First-principles data

crystal & space group & case & method & remark & result & measured \\
\hline
Mg$_{5}$PbBi$_{2}$ & P$\bar{3}$m1, trigonal & compare: mixture & PBEsol against the same mixture & - & energy above the competing phase assemblage at the GGA-PBEsol level 14 meV/atom & - \\
InAl$_{3}$N$_{2}$As$_{2}$ & P$\bar{4}$m2, tetragonal & - & PBEsol & without LO-TO splitting & highest phonon wavenumber at q = 0 (without LO–TO splitting) 598 1/cm & - \\
CsH & Cmcm & - & r²SCAN+rVV10 & - & formation energy -0.3 eV atom⁻¹ & CsH (Fm-3m): formation enthalpy -11.92 kcal/mol (298 K, reaction calorimetry with HCl) \\
Cu$_{4}$Te$_{4}$I & Immm, orthorhombic & - & r²SCAN+rVV10 & - & net spin moment 0.0 μB/atom & - \\